Calculated properties

Compound; Space group; Method; Result
LiTlTe2; I-42d; r2SCAN+rVV10; "electron effective mass m_n* (density of states) 0.21 m_e; effective density of states in the conduction band at 300 K 2.5e+18 cm^-3; energy separation to the next conduction band 0.53 eV; m_h 0.69 m_e; valence band DOS mass 1.2 m_e; valence-band effective DOS at 300 K 3.2e+19 cm^-3"
Ag3(CO3)2; P-1; r2SCAN+rVV10; "elastic tensor component C11 48.4 GPa; elastic tensor component C12 35.2 GPa; elastic tensor component C13 32.6 GPa; elastic tensor component C22 59.6 GPa; elastic tensor component C23 55.8 GPa; elastic tensor component C33 161 GPa"